DFT results

## CsCdBrCl2 in No. 123
r2SCAN+rVV10 results
energy above the ground-state hull: 12 meV atom⁻¹
E_coh per atom: 2.97 eV/atom
calculated density: 4.39 g/cm^3

## potassium scandium neptunium oxide (K4ScNp3O12) in No. 12
r2SCAN+U results
energy above the ground-state hull: 20 meV atom⁻¹
calculated density: 6.14 g/cm^3

## Tl2Ba4Cu2HgO10 in No. 139
r2SCAN+U results
energy above the ground-state hull: 1 meV atom⁻¹
calculated density: 7.43 g/cm^3
ΔHf (incl. SOC): -1.758 eV/atom

## HgAl2Te3S in No. 1
r2SCAN+rVV10 results
energy above the ground-state hull: 52 meV atom⁻¹
E_coh per atom: 3.26 eV/atom
calculated density: 5.33 g/cm^3
ΔHf (incl. SOC): -0.565 eV/atom

## SiS2 in No. 14
r2SCAN+rVV10 results
energy above the ground-state hull: 0.0 meV atom⁻¹
E_coh per atom: 4.41 eV/atom
calculated density: 2.23 g/cm^3
measured: SiS2 (Ibam): cohesive energy 4.21 eV per atom (heats of formation); SiS2 (orthorhombic, Ibam): density 2.02 g/cm³

## lanthanum thorium oxide (La2Th5O13) in No. 160
r2SCAN results
energy above the ground-state hull: 33 meV atom⁻¹
E_coh per atom: 7.76 eV/atom
calculated density: 8.76 g/cm^3
ΔHf (incl. SOC): -4.032 eV/atom

## FrLi2At3 in No. 63
r2SCAN+rVV10 results
energy above the ground-state hull: 0.0 meV atom⁻¹
calculated density: 5.83 g/cm^3
ΔHf (incl. SOC): -1.172 eV/atom

## SrUBr6 in C2/c
r2SCAN+rVV10 results
energy above the ground-state hull: 38 meV atom⁻¹
E_coh per atom: 3.98 eV/atom
calculated density: 4.43 g/cm^3
ΔHf (incl. SOC): -1.876 eV/atom

## C20H13IO2S in P-1
r2SCAN+rVV10 results
energy above the ground-state hull: 244 meV atom⁻¹
E_coh per atom: 5.28 eV/atom
calculated density: 1.83 g/cm^3
ΔHf (incl. SOC): -0.011 eV/atom

## TlHg2UF6 in Fm-3m
r2SCAN+U results
energy above the ground-state hull: 86 meV atom⁻¹
calculated density: 6.70 g/cm^3

## indium gallium iodide (InGa5I6) in No. 12
r2SCAN+rVV10 results
energy above the ground-state hull: 113 meV atom⁻¹
E_coh per atom: 2.51 eV/atom
calculated density: 4.80 g/cm^3
ΔHf (incl. SOC): -0.287 eV/atom

## Tl4IBr3 in No. 65
r2SCAN+rVV10 results
energy above the ground-state hull: 36 meV atom⁻¹
E_coh per atom: 2.78 eV/atom
calculated density: 6.56 g/cm^3
ΔHf (incl. SOC): -0.777 eV/atom

## ErIBr2 in C2/m
r2SCAN+rVV10 results
remark: 4f levels left out
energy above the ground-state hull: 2 meV atom⁻¹
calculated density: 5.18 g/cm^3
ΔHf (incl. SOC): -1.936 eV/atom

## manganese vanadium chloride (MnVCl4) in No. 74
r2SCAN+U results
energy above the ground-state hull: 1 meV atom⁻¹
calculated density: 2.95 g/cm^3

## Zn2MnWO6 in P21/c
r2SCAN+U results
energy above the ground-state hull: 101 meV atom⁻¹
calculated density: 7.18 g/cm^3

## sodium scandium boride (NaScB14) in No. 74
r2SCAN results
energy above the ground-state hull: 0.0 meV atom⁻¹
E_coh per atom: 6.00 eV/atom
calculated density: 2.78 g/cm^3